Computed values

SnPbBa2O6 (space group P4/mmm, No. 123) was studied in AM05, where its unit cell volume equals 149.4 Å³, its number of atoms in the cell equals 10 and its volume per atom equals 14.94 Å³.

GaLiCs2H4F2 (space group C2/m, No. 12) was studied in DFT (PBEsol), where its unit cell volume equals 316.8 Å³ and its number of atoms in the cell equals 20.

Within DFT (PBEsol), AuMgBaSiGe (space group C222_1, No. 20) (remark: doubtful: it relaxed to a cell whose proportions differ from the given one's by over 8%) is found to have a unit cell volume of 441.6 Å³ and a number of formula units Z of 4.

Ti2Zr3Hf2N7 (space group C2/m, No. 12) was studied in DFT (PBEsol), where its unit cell volume (Z = 2) equals 308.8 Å³ and its volume per atom equals 11.03 Å³.

SnAu2GeTe4 (space group Fmm2, No. 42) was studied in optB88-vdW, where its unit cell volume equals 1082 Å³, its number of atoms in the cell equals 32 and its volume per atom equals 33.80 Å³.

Within PBE+D3(BJ), Mo2S3Se (space group P3m1) is found to have a unit cell volume of 106.9 Å³ and a number of formula units Z of 1.

Al2Ba (space group Fd-3m, No. 227) was studied in r2SCAN meta-GGA, where its unit cell volume (24 atoms) equals 615.1 Å³.

Within DFT-LDA, antiperovskite SnBa3O (space group Pm-3m, No. 221) is found to have a unit cell volume of 151.3 Å³ and a number of formula units Z of 1.

Within DFT (PBEsol), Cu2AuAl (space group Fm-3m) is found to have a unit cell volume (16 atoms) of 218.7 Å³ and a volume per atom of 13.67 Å³.

Within r2SCAN+rVV10, MgCu2SiSeS3 (space group Pmn2_1, No. 31) is found to have a unit cell volume (Z = 2) of 306.2 Å³.

Within r2SCAN meta-GGA, Ca2PdO3 (space group Immm) is found to have a unit cell volume of 157.4 Å³ and a number of formula units Z of 2.

Within r2SCAN+rVV10, ZnBa3Ge2 (space group Pnma, No. 62) is found to have a unit cell volume (24 atoms) of 800.4 Å³.

Within r2SCAN meta-GGA, Ru3Lu2Si5 (space group Ibam, No. 72) is found to have a unit cell volume of 630.9 Å³ and a number of atoms in the cell of 40.

Within DFT-LDA, NiLa (space group P6_3/mmc, No. 194) is found to have a unit cell volume of 85.34 Å³ and a number of atoms in the cell of 4.

NbZr2Ge2 (space group P4/mbm, No. 127) was studied in r2SCAN meta-GGA, where its unit cell volume (Z = 2) equals 185.0 Å³.

Within DFT (PBEsol), AgInTe2 (space group P4/mmm) is found to have a unit cell volume of 104.7 Å³ and a number of formula units Z of 1.